DFT results

LiMg$_{2}$Pt$_{5}$ [I4/mmm, #139] / r²SCAN / ⟨V$_{Bader}$⟩(Li): 3.1 Å3 / ⟨V$_{Bader}$⟩(Mg): 5.1 Å3 / ⟨V$_{Bader}$⟩(Pt): 21.2 Å3
Hf$_{2}$WO$_{7}$ [P2$_{1}$/c, #14], NSP calculation / r²SCAN+rVV10 / mass per unit volume: 8.91 g/cc / E$_{coh}$: 7.38 eV/atom
Sr4ZnCdBi4 [Cm] / r²SCAN / volume per atom: 34.9 A^3/atom
Rb$_{2}$CsIrO$_{6}$ [Fm$\bar{3}$m, #225] / MS0 (remark: doubtful) / harmonic mean of the directional hole effective masses: 7.886 m₀